Task: estimate the DFT-r2SCAN result for wurtzite GaAs (P63mc) (at 300 K).
Answer: phonon frequency below which 50% of the heat is carried 63 cm^-1 and phonon frequency below which 90% of the heat is carried 130 cm^-1

Q: What does r2SCAN+rVV10 give for Rb2S2 (P-62m) (at 300 K)?
A: The phonon frequency below which 50% of the heat is carried is 32 cm^-1 and the phonon frequency below which 90% of the heat is carried is 64 cm^-1.

Task: estimate the r2SCAN+rVV10 result for Ba5Se4S (Immm) (at 300 K).
Answer: phonon frequency below which 50% of the heat is carried 45 cm^-1 and phonon frequency below which 90% of the heat is carried 90 cm^-1

Q: What does DFT-r2SCAN give for rhombohedral NbLiO2 (R3m) (at a temperature of 600 K)?
A: The phonon frequency below which 50% of the heat is carried is 146 cm^-1 and the phonon frequency below which 90% of the heat is carried is 314 cm^-1.

Q: What does DFT-r2SCAN give for orthorhombic La2CN3Cl (Cmmm) (at a temperature of 300 K)?
A: The phonon frequency below which 50% of the heat is carried is 62 cm^-1 and the phonon frequency below which 90% of the heat is carried is 215 cm^-1.

Task: estimate the DFT-r2SCAN result for trigonal GaInAg2O4 (P-3m1) (at a temperature of 300 K).
Answer: phonon frequency below which 50% of the heat is carried 76 cm^-1 and phonon frequency below which 90% of the heat is carried 195 cm^-1

Q: What does r2SCAN+rVV10 give for tetragonal WCu2Te4 (P-42m) (at a temperature of 300 K)?
A: The phonon frequency below which 50% of the heat is carried is 30 cm^-1 and the phonon frequency below which 90% of the heat is carried is 67 cm^-1.

Task: estimate the r2SCAN+U result for tetragonal AlFeCoO4 (P4_122) (at a temperature of 300 K).
Answer: phonon frequency below which 50% of the heat is carried 75 cm^-1 and phonon frequency below which 90% of the heat is carried 130 cm^-1

Task: estimate the DFT-r2SCAN result for LiCrS2 (P-3m1) (at 300 K).
Answer: phonon frequency below which 50% of the heat is carried 131 cm^-1 and phonon frequency below which 90% of the heat is carried 206 cm^-1

Task: estimate the DFT-r2SCAN result for trigonal PbAs2O6 (P-31m) (at a temperature of 300 K).
Answer: phonon frequency below which 50% of the heat is carried 129 cm^-1 and phonon frequency below which 90% of the heat is carried 357 cm^-1

Task: estimate the DFT-r2SCAN result for monoclinic Ca5N2S2 (C2/m) (at a temperature of 600 K).
Answer: phonon frequency below which 50% of the heat is carried 64 cm^-1 and phonon frequency below which 90% of the heat is carried 228 cm^-1

Q: What does DFT-r2SCAN give for Mn3Pd5 (Cmmm) (at 600 K)?
A: The phonon frequency below which 50% of the heat is carried is 74 cm^-1 and the phonon frequency below which 90% of the heat is carried is 144 cm^-1.